Computed values

monoclinic MgTi2O2(PO4)2 [P21/c], calculated at 600 K by r2SCAN -> κph 3.2 W/mK, isotopically pure lattice thermal conductivity 3.2 W/mK, phonon thermal conductivity for a grain size of 100 nm 2.8 W/mK, lattice thermal diffusivity αL 1.0 mm²/s, CV per unit volume 3.10 MJ/(m³ K), heat-capacity-weighted mean anharmonic linewidth relative to frequency (%) 3.7
ScIn6GaN8 [P3m1] by r2SCAN -> heat of formation -0.36 eV per atom
monoclinic ZnMnP2O7 [P21/c], calculated at 600 K by r2SCAN+U -> grain-interior phonon thermal conductivity parallel to a at 100 nm grain size 1.9 W/mK, κL ∥ b (within one 100 nm grain) 1.7 W/mK, lattice thermal conductivity along the c axis within a single 100 nm grain 1.7 W/mK
orthorhombic MgSeO4 [Pnma], F(O) defect, 8d site (0.12, 0.05, 0.33) by r2SCAN with HSE06 band edges -> E(-1/+1) - E_VBM 2.79 eV, E_CBM - E(-1/+1) 2.83 eV